r2SCAN+rVV10 and r2SCAN predicts that MoSbOF₉ (P2₁/c) has a strongest infrared line of 572 cm-1, a strongest infrared line's intensity of 294 km/mol, a total infrared intensity of 2720 km/mol and a highest polar longitudinal frequency of 1097 cm-1.
r2SCAN+U gives ScAlV2O6 (P1) an effective density of valence states at 300 K of 5.6e+20 per cm³, a distance to the next valence band of its spin of 0.07 eV and a distance to the valence top of the other spin of 2.41 eV.
DFT-HSE06 predicts that beta-ZnP₂(001) surface (P2₁/c) (P-terminated, with P and ZnP beneath, from the bulk band edges) has a surface electron affinity of 3.99 eV.
DFT-r2SCAN predicts that Ba2Cu4BiSb3 (P-4m2) has a unscreened plasma energy of free electrons of 4.46 eV, a least unscreened plasma energy over polarisations of 2.24 eV, a lowest plasmon of 11.96 eV, a sunlight absorbed by an opaque piece of 49 %, a daylight through a 10 nm film of 32 % and a width of hyperbolic range of 0.27 eV.
DFT-r2SCAN gives Mg5Ga4 (C2/m) a plasma frequency of 5.69 eV, a rms Fermi velocity of 8.01 ×10⁵ m/s, a resistivity times mean free path of 13.4 ×10⁻¹⁶ Ω m², a lowest plasma frequency of 4.54 eV, a highest plasma frequency of 6.42 eV and a resistivity times mean free path along best axis of 10.7 ×10⁻¹⁶ Ω m².
r2SCAN+rVV10 gives CsLiTl2Cl8 (R32) a calculated least direct gap with spin-orbit coupling of 2.63 eV.
DFT-HSE06 gives Rh2CuSi (Fm-3m) an energy of formation of -0.72 eV per atom.
r2SCAN+U gives Sr₂FeO₃Cl (P4/nmm) a rms displacement along one axis at 298 K (Sr) of 0.082 Å, a rms displacement along one axis at 298 K (Fe) of 0.068 Å, a rms displacement along one axis at 298 K (O) of 0.092 Å and a rms displacement along one axis at 298 K (Cl) of 0.100 Å.
HISS+SOC gives HfGeO₄ (Pmn2₁) a calculated band gap of 4.99 eV.
DFT-r2SCAN predicts that hexagonal SmPO₄ has a rms displacement along one axis at 298 K (Sm) of 0.073 Å, a rms displacement along one axis at 298 K (P) of 0.075 Å and a rms displacement along one axis at 298 K (O) of 0.098 Å.
HSE06+SOC gives electrons in Al₂WO₆ (P4₂/mnm) a highest power factor over relaxation time (300 K) of 5.0 ×10¹⁰ W/(m K² s), a highest power factor over relaxation time (600 K) of 13 ×10¹⁰ W/(m K² s) and a highest power factor over relaxation time (900 K) of 22 ×10¹⁰ W/(m K² s).
HSE12s gives Cd substituting for Ag in LaY4Ag (P4/mmm) (1 in 4) a density of states within about 0.4 eV of the Fermi level of 1.256 states/eV per atom.
r2SCAN+rVV10 predicts that Ba₂MnPd₃Sb₄ (P4̄m2) has a states at the Fermi level of 0.38 per eV per atom.
DFT-r2SCAN gives D019 Sc₃In a width of the hyperbolic range of photon energy of 0.00 eV, a chroma C* of 7, a lightness L* of 74.9, a redness a* of 2, a yellowness b* of 7 and a least plasma energy over polarisations of 2.29 eV.
DFT-r2SCAN predicts that Ba₃Ga(BO₃)₃ (R3̄) (at 600 K) has a lattice thermal conductivity within one 100 nm grain (a) of 1.3 W/(m K), a lattice thermal conductivity within one 100 nm grain (b) of 1.3 W/(m K) and a lattice thermal conductivity within one 100 nm grain (c) of 1.7 W/(m K).
DFT-HSE06 predicts that HgTe(112̄0) surface (P3₂21) (Te-terminated, with 2 Hg (out of 3 Hg) and Te beneath, from the bulk band edges) has a surface electron affinity of 4.40 eV. As measured, HgTe (F-43m) has a surface electron affinity of 5.5 eV.